Tl2SrP2O6 (C2/m) was studied in r2SCAN, where its electron mass (at 5° from the normal to the bc plane) equals 0.39 m_e, its electron mass (along b) equals 0.97 m_e and its electron mass (at 5° from c) equals 1.6 m_e.
Pr2MgPtO6 (P21/c) was studied in r2SCAN, where its electron mass (along b) equals 1.6 m_e, its electron mass (at 10° from the normal to the ab plane) equals 2.2 m_e and its electron mass (at 10° from a) equals 2.5 m_e.
Within r2SCAN+rVV10, NH₄BeCl₃ (P1) is found to have an electron mass (at 27° from b) of 0.44 m_e, an electron mass (at 9° from [01−1]) of 0.46 m_e and an electron mass (at 11° from the normal to the bc plane) of 0.52 m_e.
Within r2SCAN+U+rVV10, RbKVCl₆ (C2) is found to have an electron mass (along c) of 4.1 m_e, an electron mass (along b) of 22 m_e and an electron mass (along a) of 23 m_e.